DFT results

1. Nb3WS8 (niobium tungsten sulfide) (space group #6): r²SCAN+rVV10 barrier height for layer gliding 0.21 meV/Å^2, barrier height for layer gliding (at the higher-barrier gap where there are two) 0.21 meV/Å^2
2. Cu16Al16Si4O41 (space group P1): r²SCAN+U+rVV10 barrier height for layer gliding 1.22 meV/Å^2, barrier height for layer gliding (at the higher-barrier gap where there are two) 1.22 meV/Å^2
3. Al2Te5 (aluminum telluride) (space group #12): r²SCAN+rVV10 barrier height for layer gliding 3.09 meV/Å^2, barrier height for layer gliding (at the higher-barrier gap where there are two) 3.09 meV/Å^2
4. FeZrCl6 (iron zirconium chloride) (space group #163): r²SCAN+rVV10 barrier height for layer gliding 1.09 meV/Å^2
5. AgVI3 (silver vanadium iodide) (space group #12): r²SCAN+U+rVV10 barrier height for layer gliding 1.59 meV/Å^2